Simulation summary

Compound  Space group  Theory  Remark  Total magnetic moment per formula unit [μB]
orthorhombic Nb3Os2CuSn3  Imm2  r²SCAN  -  0.00
Co2Ni4CuPt3  C2  PBEsol  another spin order may be lower  6.75
cubic TlTcO4  P2_13  r2SCAN+rVV10  -  0.00
Ce3AgGeS7  P63  r²SCAN  -  3.0
trigonal In2Ge  P3m1  r²SCAN  -  0.00
L21 TaCo2Al  -  PBEsol  -  2.0
cubic ErZrRu2  Fm-3m  r²SCAN  4f moments left out  0.00
rhombohedral In3S4  R-3m  r2SCAN+rVV10  -  0.00
tetragonal Sc5Zr2AlC6O2  I4/mmm  r²SCAN  -  0.00
rhombohedral InSn2S4  R-3m  r²SCAN  -  0.00
orthorhombic Cs2CoS2  Ibam  r2SCAN+rVV10  -  0.00
Fe4Pd3  I4/mmm  r²SCAN  another spin order may be lower  13.08